Calculated properties

Compound & Space group & Method & Remark & Result \\
\hline
LuS$_2$ & C2/m & WC & - & unit cell volume (12 atoms) 251.2 Å³; volume per atom 20.94 Å³ \\
Mg$_3$HfCu$_8$ & P3m1 & DFT (r2SCAN) & - & unit cell volume (12 atoms) 168.7 Å³; volume per atom 14.06 Å³ \\
CaInO2I & C2/m & DFT (r2SCAN) & - & cell volume V (Z = 4) 414.1 Å³ \\
Ge4Si & Imm2 & GFN1-xTB (tight binding) & - & unit cell volume 477.2 Å³; number of formula units Z 4 \\
FePt$_2$Ni & P4/mmm & WC & - & unit-cell volume 53.31 Å³; number of formula units Z 1 \\
BaSr$_3$Sn$_2$O$_8$ & Cm & DFT (r2SCAN) & - & volume of the unit cell 429.5 Å³; number of formula units Z 2 \\
CeZr$_6$Sn$_{16}$TcO$_{48}$ & C2/m & DFT (r2SCAN) & - & volume of the conventional unit cell (Z = 2) 1767 Å³; volume per atom 12.27 Å³ \\
RbKAg2Se2 & P4mm & PET-MAD-S 1.6 (machine-learned potential) & - & unit cell volume 164.1 Å³; number of formula units Z 1; volume per atom 27.35 Å³ \\
CaIn$_2$Ir$_4$Ge$_4$ & I$\bar{4}$2m & DFT (r2SCAN) & - & unit cell volume 417.1 Å³; number of formula units Z 2 \\
Ti$_4$MoSe$_4$ & I4/m & DFT (r2SCAN) & - & unit cell volume 323.5 Å³; number of formula units Z 2 \\
In$_2$GaAs$_2$Sb & Cm & DFT (r2SCAN) & - & unit cell volume 342.6 Å³; number of atoms in the cell 12 \\
BeSe2 & C2/m & DFT-PBEsol & - & unit cell volume (6 atoms) 110.9 Å³; volume per atom 18.49 Å³ \\
SrMgNH & R3m & hybrid DFT (HSE06) & - & cell volume V (hexagonal axes) 183.7 Å³; number of formula units Z 3 \\
rock-salt ZrN & Fm-3m & r²SCAN+D3(BJ) & - & cell volume (8 atoms) 95.46 Å³; volume per atom 11.93 Å³ \\
LiRh & P$\bar{6}$m2 & DFT-PBEsol & - & cell volume (2 atoms) 25.82 Å³ \\
YScInN$_3$ & Amm2 & PET-MAD-S 1.6 (machine-learned potential) & - & cell volume V 361.7 Å³; number of formula units Z 4 \\
Lu$_2$CuS$_4$ & I4/mmm & MACE-MPA-0 (machine-learned potential) & - & unit cell volume (14 atoms) 275.2 Å³ \\
Sc4Cu3Ag3 & Amm2 & HISS & - & unit-cell volume 357.6 Å³; number of formula units Z 2 \\
wurtzite HgTe & - & DFT (LDA) & - & cell volume V 134.5 Å³; number of atoms in the cell 4 \\
LiFe$_2$CuO$_6$ & R32 & AM05 & not the ground state & unit cell volume (hexagonal axes) 264.9 Å³; number of atoms in the cell 30 \\
PbFeO(BO3) & Pnma & PBE0 & - & cell volume V (Z = 4) 358.7 Å³ \\
NaAgN$_2$O$_4$ & Cm & PBE+D3(BJ) & - & unit-cell volume (16 atoms) 218.1 Å³ \\
ScRhPtCu & F$\bar{4}$3m & DFT (r2SCAN) & - & cell volume V (16 atoms) 238.4 Å³ \\
TaNb$_2$S$_2$Se$_4$ & P3m1 & vdW-DF3-opt1 & - & cell volume (9 atoms) 184.9 Å³ \\